{"formula": "Ba2SrCa3Te6", "sg": "C2/m", "case": "electrons", "xc": "HSE06+SOC", "S (600 K, doping 1e+18 cm⁻³) [μV/K]": -571, "S (600 K, doping 1e+19 cm⁻³) [μV/K]": -374, "S (600 K, doping 1e+20 cm⁻³) [μV/K]": -186, "S (600 K, doping 1e+21 cm⁻³) [μV/K]": -52}
{"formula": "K2AgP", "sg": "Cmcm", "case": "holes", "xc": "HSE06+SOC", "S (600 K, doping 1e+18 cm⁻³) [μV/K]": 760, "S (600 K, doping 1e+19 cm⁻³) [μV/K]": 562, "S (600 K, doping 1e+20 cm⁻³) [μV/K]": 366, "S (600 K, doping 1e+21 cm⁻³) [μV/K]": 181}
{"formula": "Zn2GeSiP4", "sg": "I-4", "case": "electrons", "xc": "HSE06+SOC", "S (600 K, doping 1e+18 cm⁻³) [μV/K]": -566, "S (600 K, doping 1e+19 cm⁻³) [μV/K]": -370, "S (600 K, doping 1e+20 cm⁻³) [μV/K]": -191, "S (600 K, doping 1e+21 cm⁻³) [μV/K]": -85}
{"formula": "SiC", "sg": "P3m1", "case": "electrons", "xc": "r2SCAN+SOC", "S (600 K, doping 1e+21 cm⁻³) [μV/K]": -47}
{"formula": "barium strontium tin sulfide (Ba2SrSnS4)", "sg": "Imma", "case": "electrons", "xc": "r2SCAN+SOC", "S (600 K, doping 1e+18 cm⁻³) [μV/K]": -535, "S (600 K, doping 1e+19 cm⁻³) [μV/K]": -342, "S (600 K, doping 1e+20 cm⁻³) [μV/K]": -182, "S (600 K, doping 1e+21 cm⁻³) [μV/K]": -79}
{"formula": "Sr3BaSb2O", "sg": "I4mm", "case": "holes", "xc": "r2SCAN+SOC", "remark": "The undoped crystal's own electrons and holes change the coefficient by 10 μV/K or more up to 10¹⁸ per cm³ at 900 K, and the second set's often at heavier doping and lower temperature too. Those values hang on the gap, and on giving electrons and holes the same relaxation time. r2SCAN usually makes a gap too narrow. HSE06 gives these bands a gap of 1.13 eV", "S (600 K, doping 1e+18 cm⁻³) [μV/K]": 508, "S (600 K, doping 1e+19 cm⁻³) [μV/K]": 312, "S (600 K, doping 1e+20 cm⁻³) [μV/K]": 135, "S (600 K, doping 1e+21 cm⁻³) [μV/K]": 48}
{"formula": "Li2VO2(PO4)", "sg": "Pna21", "case": "electrons", "xc": "HSE06+SOC", "remark": "The electrons are so heavy that they may hop rather than move in bands, which the calculation assumes", "S (600 K, doping 1e+18 cm⁻³) [μV/K]": -795, "S (600 K, doping 1e+19 cm⁻³) [μV/K]": -596, "S (600 K, doping 1e+20 cm⁻³) [μV/K]": -398, "S (600 K, doping 1e+21 cm⁻³) [μV/K]": -198}
{"formula": "ScAgSeS", "sg": "R3m", "case": "holes", "xc": "HSE06+SOC", "S (600 K, doping 1e+18 cm⁻³) [μV/K]": 506, "S (600 K, doping 1e+19 cm⁻³) [μV/K]": 312, "S (600 K, doping 1e+20 cm⁻³) [μV/K]": 154, "S (600 K, doping 1e+21 cm⁻³) [μV/K]": 79}
{"formula": "AgAlTeSe", "sg": "Cc", "case": "electrons", "xc": "r2SCAN+SOC", "S (600 K, doping 1e+18 cm⁻³) [μV/K]": -344, "S (600 K, doping 1e+19 cm⁻³) [μV/K]": -162, "S (600 K, doping 1e+20 cm⁻³) [μV/K]": -51}
{"formula": "tin fluoride (SnF3)", "sg": "Fm-3m", "case": "holes", "xc": "HSE06+SOC", "S (600 K, doping 1e+18 cm⁻³) [μV/K]": 748, "S (600 K, doping 1e+19 cm⁻³) [μV/K]": 550, "S (600 K, doping 1e+20 cm⁻³) [μV/K]": 351, "S (600 K, doping 1e+21 cm⁻³) [μV/K]": 150}
{"formula": "Mg2Sn3O8", "sg": "P63mc", "case": "holes", "xc": "r2SCAN+SOC", "remark": "The holes are so heavy that they may hop rather than move in bands, which the calculation assumes", "S (600 K, doping 1e+18 cm⁻³) [μV/K]": 847, "S (600 K, doping 1e+19 cm⁻³) [μV/K]": 649, "S (600 K, doping 1e+20 cm⁻³) [μV/K]": 451, "S (600 K, doping 1e+21 cm⁻³) [μV/K]": 254}
{"formula": "Sr2BaSi3O9", "sg": "P-1", "case": "holes", "xc": "r2SCAN+SOC", "S (600 K, doping 1e+18 cm⁻³) [μV/K]": 722, "S (600 K, doping 1e+19 cm⁻³) [μV/K]": 524, "S (600 K, doping 1e+20 cm⁻³) [μV/K]": 324, "S (600 K, doping 1e+21 cm⁻³) [μV/K]": 111}